Calculated properties

## C₃N₆Y₂ [No. 167]
HSE results
calculated band gap: 5.2 eV

## Cu₅Pt₃ [No. 65]
r²SCAN results
calculated band gap: 0.0 eV

## Tl3Mn2CrF9 [C2/m]
HSE results
calculated band gap: 2.5 eV

## K₃SbSe₃ [No. 198]
HSE results
calculated band gap: 3.1 eV

## ordered K₀.₅Na₀.₅ZnP [No. 164]
r²SCAN results
calculated band gap: 1.5 eV

## LaPdGa3 [I4mm]
r²SCAN results
calculated band gap: 0.0 eV

## Pd2RuSe2 [Ibam]
HSE results
calculated band gap: 0.0 eV

## LuS₃Y [No. 63], (110) surface plane, 7.1-Å-thick slab
HSE results
calculated band gap: 2.4 eV